Calculated properties

According to PBE+D3(BJ), GeSn₂S₃Se₃ [P3m1] has a cell volume V (Z = 1) of 206.4 Å³.

According to r²SCAN, Ca₃YFe₄Sn₁₂ [Pm3̄n] has a cell volume V of 911.6 Å³ and a number of atoms in the cell of 40.